Calculated properties

## CuAu₃Zn₈ (Fmmm)
DFT-r2SCAN results
interband part of Im ε(ω) at a photon energy of 0.5 eV: 96
interband part of Im ε(ω) at a photon energy of 0.75 eV: 43
interband part of Im ε(ω) at a photon energy of 1 eV: 31
interband part of Im ε(ω) at a photon energy of 1.25 eV: 22
interband part of Im ε(ω) at a photon energy of 1.5 eV: 16
interband part of Im ε(ω) at a photon energy of 2 eV: 13

## Ti₅P₃ (P6₃/mcm)
DFT-r2SCAN results
interband part of Im ε(ω) at a photon energy of 0.5 eV: 68
interband part of Im ε(ω) at a photon energy of 0.75 eV: 49
interband part of Im ε(ω) at a photon energy of 1 eV: 41
interband part of Im ε(ω) at a photon energy of 1.25 eV: 36
interband part of Im ε(ω) at a photon energy of 1.5 eV: 31
interband part of Im ε(ω) at a photon energy of 2 eV: 20

## LaYIr4 (F-43m)
DFT-r2SCAN results
interband part of Im ε(ω) at a photon energy of 3 eV: 17
interband part of Im ε(ω) at a photon energy of 5 eV: 7.5

## NbIr₄Zn₃ (P4/mmm)
DFT-r2SCAN results
interband part of Im ε(ω) at a photon energy of 0.5 eV: 14
interband part of Im ε(ω) at a photon energy of 0.75 eV: 17
interband part of Im ε(ω) at a photon energy of 1 eV: 16
interband part of Im ε(ω) at a photon energy of 1.25 eV: 19
interband part of Im ε(ω) at a photon energy of 1.5 eV: 24
interband part of Im ε(ω) at a photon energy of 2 eV: 20